DFT results

DFT (r2SCAN) run on Si0.8Tm0.2O1.9/In2AsP stack (remark: a learned potential made the glass; this method failed its lab check) finished: insulator density = 3.368 g/cm3, insulator ε∞ = 2.357
HSE06+BSE run on NaBaCaAgBr6 in No. 146 finished: Eb (lowest direct exciton) = 0.865 eV, photon energy of the first optically allowed exciton resonance = 3.646 eV, n_BSE(589 nm) = 1.964
DFT-PBEsol run on SiGeO4 in No. 1, (100) in-plane biaxial strain of +0.5% finished: lowest q = 0 optical phonon frequency ν_opt (minus sign if imaginary) = 61.01 1/cm, average high-frequency dielectric constant = 2.784, n∞ (orientational average) = 1.668
r2SCAN+rVV10 run on KPdNpTe3 in No. 11 finished: magnitude of CQ(Pd) = 158 MHz, max. NQR freq. (Pd) = 41.8 MHz
r2SCAN+U and HSE06 run on Sr3V2O3S4 in No. 173 finished: maximum polar LO phonon wavenumber = 862 1/cm
DFT (r2SCAN) run on BaRuO3 in P3m1 finished: mh (∥ ab) = 9.1 m₀, c-axis hole mass mh,c = 2.0 m₀
DFT (r2SCAN) run on Nb5Si3 (pentaniobium trisilicide) in No. 193 finished: percentage change in lattice constant a for a volume change of 1% = 0.32, percent c-axis strain at 1% volumetric strain = 0.36
r2SCAN+U run on HgV4O10 in No. 12 finished: elastic constant C11 = 56.7 GPa, elastic constant C12 = 42.2 GPa, elastic constant C13 = 42.4 GPa, elastic constant C22 = 235 GPa, elastic constant C23 = 86.3 GPa, elastic constant C33 = 144 GPa